[r2SCAN+rVV10] InSnTe in R-3m: vib. entropy (50 K) = 30.6 J/(mol K), vib. entropy (100 K) = 64.5 J/(mol K), vib. entropy (200 K) = 109.8 J/(mol K), vib. entropy (298 K) = 138.3 J/(mol K), vib. entropy (600 K) = 189.9 J/(mol K), vib. entropy (1000 K) = 228.0 J/(mol K)
[DFT (r2SCAN)] Ca2Pd2Si in C2/c: E above hull = 29 meV per atom, energy of cohesion = 4.21 eV per atom, N(EF) = 0.50 per eV per atom, Sommerfeld constant without mass enhancement = 5.90 mJ/(mol K²), mass per unit volume = 5.12 g/cc